Computed values

C15 LaAl2 by r2SCAN -> unit-cell volume (Z = 8) 537.5 Å³
Ba2Ac3As4 in #12 by r2SCAN -> unit cell volume 696.4 Å³, number of formula units Z 2
Ti2O in R-3m by r2SCAN -> unit-cell volume (hexagonal axes, 9 atoms) 108.9 Å³
LiZnC in P-3m1 by r2SCAN -> unit cell volume (Z = 6) 239.6 Å³, volume per atom 13.31 Å³